[r²SCAN] Cr3MnS4 [P2/m] (remark: not the ground state): net moment = 12.86 μB/formula unit
[r²SCAN] Ta5W [C2/m]: magnetic moment = 0.00 μB/formula unit
[r²SCAN+U] NaCu5O2(SeO3)2Cl3 [Pnma, #62]: total magnetic moment = 0.00 μB per formula unit
[r²SCAN+U] Cu2BeO3 [P-4m2]: net magnetic moment per formula unit = 0.00 μB
[r²SCAN+rVV10] Sc3PS3 [Pm-3m, #221]: magnetic moment = 0.00 μB per formula unit
[GGA-PBEsol] Ni4B [R-3m, #166] (remark: another spin order may be lower): net magnetic moment = 0.59 μB/formula unit
[r²SCAN] CsNpVO6 [Imma, #74]: magnetic moment = 0.00 μB/formula unit
[r²SCAN+rVV10] MnSeTe [P3m1]: magnetic moment per formula unit = 3.07 μB
[GGA-PBE] BaMoRe2As3 [Pm]: total spin moment = 0.00 μB/formula unit
[r²SCAN] LiBiZrF8 [I-4]: net moment = 0.00 μB/formula unit
[r²SCAN] thallium(I) orthophosphate (Tl3PO4) [Imm2, #44]: total magnetic moment per formula unit = 0.00 μB
[r²SCAN+U] tungsten(III) fluoride (WF3) [Im-3, #204]: total spin moment = 0.00 μB per formula unit
[r²SCAN+rVV10] CrHfCN [Fdd2] (remark: another spin order may be lower): magnetic moment = 2.71 μB/formula unit
[r²SCAN+rVV10] MnSc2Se4 [Cmmm, #65] (remark: the magnetic order is undecided): magnetic moment per formula unit = 0.00 μB
[SOGGA11] MoMn2Pt [C2/m, #12] (remark: another spin order may be lower): magnetic moment = 1.55 μB/formula unit
[CAM-B3LYP] Ho2CN2O2 [P-3m1, #164] (remark: other calculations of this phase find no net moment): total spin moment = 8.00 μB per formula unit
[r²SCAN] BaSr3V2O9 [P6_3/mmc, #194]: net moment = 0.00 μB/formula unit
[r²SCAN] Mn9O8Cl2 [R-3m, #166] (remark: the magnetic order is undecided): magnetic moment = 5.00 μB/formula unit
[r²SCAN+U] CoRh3O6 [R3, #146]: total spin moment = 2.01 μB per formula unit
[r²SCAN+rVV10] BaAgSb [P-62m]: total spin moment = 0.00 μB/formula unit
[LDA] NiAs-type chromium(II) telluride: total magnetic moment = 2.96 μB per formula unit
[LDA (VWN)] MnCrIr6 [P-6m2, #187]: magnetic moment = 2.17 μB per formula unit
[r²SCAN+U] Na2UF6 [Fddd, #70] (remark: the magnetic order is undecided): total magnetic moment per formula unit = 2.00 μB
[rev-vdW-DF2] ZrSnSe3 [R-3, #148]: net moment = 0.00 μB per formula unit